1. calcium gold phosphide CaAuP (P6_3/mmc): r²SCAN conventional cell volume 124.8 Å³, number of formula units Z 2, volume per atom 20.80 Å³
2. Ca2Mg3La (P4/mmm): GGA-PBEsol conventional cell volume (6 atoms) 180.9 Å³
3. Ga2PAs (Pmc2_1): GFN1-xTB (tight binding) conventional cell volume (8 atoms) 185.4 Å³
4. Hf2Ni3Al9 (C2/c): r²SCAN conventional cell volume (56 atoms) 824.3 Å³
5. Zn2Si2P3Sb (C2): DFT-LDA conventional cell volume 324.1 Å³, number of atoms in the cell 16, volume per atom 20.26 Å³
6. Au2Ag3Pd5Sn2 (Cm): GGA-PBEsol conventional cell volume (Z = 2) 395.2 Å³, volume per atom 16.47 Å³
7. dolomite CaMgC2O6: PET-MAD-S 1.6 (machine-learned potential) conventional cell volume (hexagonal axes, 30 atoms) 319.5 Å³, volume per atom 10.65 Å³
8. δ-zirconium(II) hydride: GGA-PBEsol conventional cell volume (Z = 4) 108.1 Å³
9. tantalum niobium nitride TaNbN2 (P3m1): GGA-PBEsol conventional cell volume 51.33 Å³, number of atoms in the cell 4
10. AuNiSb (F-43m): r²SCAN conventional cell volume 219.5 Å³, number of formula units Z 4
11. lanthanum copper oxide La4Cu4O9 (Pm): r²SCAN+U conventional cell volume (Z = 1) 290.5 Å³
12. LaPt2PdSi2 (P-3m1): r²SCAN conventional cell volume (Z = 1) 108.5 Å³
13. lithium silver sulfide LiAg3S2 (Ibam): r²SCAN+rVV10 conventional cell volume (24 atoms) 500.2 Å³, volume per atom 20.84 Å³
14. half-Heusler MgPtSb: WC conventional cell volume 252.1 Å³, number of atoms in the cell 12
15. Ca36IrN11Te18 (P321): HSEsol conventional cell volume 1620 Å³, number of atoms in the cell 66, volume per atom 24.55 Å³
16. Ti6MoCu intermetallic (I4/mmm): GGA-PBEsol (remark: doubtful: it relaxed to a cell whose proportions differ from the given one's by over 8%) conventional cell volume (16 atoms) 249.2 Å³